With r2SCAN with HSE06 band edges, we obtain for Li$_{\mathrm{i}}$ in scandium sesquisulfide (Sc$_{2}$S$_{3}$) (Fddd) (in the growth that favours it most) an E$_{f}$(q = +1, E$_{F}$ = E$_{VBM}$) of -1.96 eV and an E$_{f}$(q = 0, E$_{F}$ = E$_{VBM}$) of 0.01 eV. Calculations on Cs2Rb3NaCl6 (C2/m) with r2SCAN+rVV10 yield a volume per atom of 35 Å3/atom. With r2SCAN shifted to the HSE06 gap, we obtain for TlAgTeF$_{6}$ (P3) a refractive index extrapolated to infinite wavelength of 1.72, a high-frequency dielectric constant ε$_{∞}$ of 2.95, a refractive index at 589 nm of 1.75, a birefringence in the long-wavelength limit of 0.072, a 589 nm birefringence of 0.080 and an Abbe number V$_{d}$ of 35. With hybrid DFT (HSE06), we obtain for gadolinium tantalate (GdTaO$_{4}$) (Cmc2$_{1}$) a computed band gap E$_{g}$ of 5.1 eV. Calculations on PuMn$_{2}$ (R-3m) with DFT (r2SCAN) yield a bulk resistivity times mean free path along the axis where the product is largest of 22.0 ×10⁻¹⁶ Ω m² and a current spin polarisation P of -13 %. With DFT (r2SCAN), we obtain for Ag$_{2}$AuSn$_{4}$ (C2/m) a shear modulus μ of 18.6 GPa, an elastic modulus (E) of 51.3 GPa, a Poisson's coefficient ν of 0.38, a ρ of 8.98 g/cm3, a modulus of hydrostatic compression of 67.9 GPa and an A^U of 0.58. With hybrid DFT (HSE06), we obtain for K2Na2AcO4 (C2/m) a computed band gap E$_{g}$ of 0.5 eV. Calculations on NiSO$_{3}$·6H$_{2}$O (R3) with r2SCAN+U+rVV10 yield a N$_{V}$ (300 K) of 1.1e+21 per cm³, a ΔE to next VB (same spin) of 0.62 eV and an energy separation between the spin-up and spin-down valence-band maxima of 0.01 eV. Calculations on Hf2Mn (Cmcm) with DFT (r2SCAN) yield a mean Hf Bader volume of 20.1 Å^3 and a mean Mn Bader volume of 19.0 Å^3. With DFT (r2SCAN), we obtain for IrPt$_{3}$Zn$_{4}$ (P4/mmm) a density of states at the Fermi level of 0.30 per eV per atom. Calculations on CaCuSb (P4/nmm) with DFT (r2SCAN) yield a density of electronic states g(E) within roughly 0.4 eV on either side of the Fermi level of 0.121 states/eV per atom and a highest phonon frequency at q = 0 for the cell used in the calculation of 199.3 cm⁻¹. With r2SCAN+rVV10, we obtain for Sb$_{4}$O$_{5}$F$_{2}$ (P2$_{1}$/c) an E$_{vac}$ − E$_{CBM}$ (monolayer) of 2.89 eV, an overall nucleus-to-nucleus thickness of the 2D sheet of 5.20 Å, a stacking period per layer in the parent crystal of 5.72 Å and a minimum interatomic separation between neighbouring layers of 3.04 Å. With DFT (r2SCAN), we obtain for Ca$_{2}$ZrTiSi$_{2}$O$_{10}$ (P-1) an elastic tensor component C$_{45}$ of 13.6 GPa, an elastic tensor component C$_{46}$ of 11.8 GPa and an elastic tensor component C$_{56}$ of 9.4 GPa. Calculations on TiNb14Pt (Cmmm) with DFT (r2SCAN) yield a number of 3d electrons per titanium atom in filled states of 2.8, a centre of gravity of the occupied Ti 3d states with respect to the Fermi energy of -1.28 eV, a number of 4d electrons per niobium atom in filled states of 4.2, a centre of gravity of the occupied Nb 4d states with respect to the Fermi energy of -1.74 eV, a number of 5d electrons per platinum atom in filled states of 8.7 and a centre of gravity of the occupied Pt 5d states with respect to the Fermi energy of -4.27 eV. With a dielectric-dependent hybrid+SOC, we obtain for the junction between Sr$_{0.5}$Ca$_{0.5}$Hf$_{0.5}$Sn$_{0.5}$O$_{3}$ and strontium zirconate, strained to SrZrO$_{3}$ (001) (remark: this method failed a lab check: barrier for electrons) a conduction-band offset (SrZrO$_{3}$ minus Sr$_{0.5}$Ca$_{0.5}$Hf$_{0.5}$Sn$_{0.5}$O$_{3}$) of -0.353 eV. Calculations on MgTa2O6 (P42/mnm) with HSE06 (on a learned potential's structures, which DFT didn't relax again where its forces were small, with any size correction from that potential's own relaxations, and in HSE06's lattice) yield an O vacancy migration barrier for 3D diffusion (HSE06) of 1.44 eV. With DFT (r2SCAN), we obtain for Mg$_{2}$Ag$_{4}$ZnGa$_{2}$ (C2/m) (remark: metallic, and in good metals electrons carry most of the heat) a K/G of 3.19, a speed of sound (longitudinal) of 3.87 km/s, a S-wave velocity V$_{S}$ of 1.82 km/s, a Debye-averaged speed of sound of 2.05 km/s, a Debye temperature of 236 K and a minimum lattice thermal conductivity of 0.63 W m⁻¹ K⁻¹. Calculations on Sc$_{4}$Au$_{5}$Zn (P4/mmm) with DFT (r2SCAN) yield a hyperbolic bandwidth of 0.00 eV and an average interband dielectric loss factor ε″ over the 800–2500 nm band of 30. Calculations on LaY$_{2}$ScS$_{6}$ (R3) with r2SCAN+rVV10 yield a barrier height for polarisation switching, upper bound of 184 meV/atom, an upper bound on the polar well depth of 184 meV/atom, an ideal polarisation reversal field (upper limit) of 33.8 MV/cm and a nonpolar reference energy per atom above the polar state of 184 meV/atom. With r2SCAN+U, we obtain for CoSbF$_{5}$ (C2/c) an EFG tensor eigenvalue V$_{zz}$ for Co of 8.13 ×10²¹ V/m², a cobalt electric field gradient (EFG) asymmetry parameter of 0.79, an absolute value of eQV_zz/h at the cobalt nucleus of 82.5 MHz, a highest NQR transition frequency for Co of 16.5 MHz, an EFG tensor eigenvalue V$_{zz}$ for Sb of -31.4 ×10²¹ V/m² and an antimony electric field gradient (EFG) asymmetry parameter of 0.38. With HSE06+D3(BJ), we obtain for Cl$_{\mathrm{S}}$ (site 5 of 5) in Sn$_{4}$S$_{5}$SeTe$_{2}$ (Pm) (1 in 10) a substitution energy of -0.2 eV. With hybrid DFT (HSE06), we obtain for BaAg$_{2}$Ge$_{2}$ (I4/mmm) (remark: without LO-TO splitting) a highest optical phonon frequency at Γ of 196 cm⁻¹. Calculations on F$_{\mathrm{O}}$ in C$_{9}$H$_{8}$O$_{4}$S (P-1) (site 2i at 0.24 0.61 0.89) with r2SCAN+rVV10 with HSE06 band edges yield a ZPL energy for hole capture by the 0 charge state of 1.88 eV, a relaxation energy for hole capture in charge state 0 of 0.21 eV, a mean phonon energy ħω for hole capture at q = 0 of 137 meV, an emission maximum assuming radiative hole capture by a center of charge 0 of 1.67 eV and a luminescence band width at 300 K for capture of a hole by the defect with charge 0 of 0.40 eV. Calculations on D03 triiron aluminide with DFT (LDA) yield a net magnetic moment μ of 0.8 μB/atom. When Fe3Al (Fm-3m) is measured, the saturation moment per atom is 1.3 μB.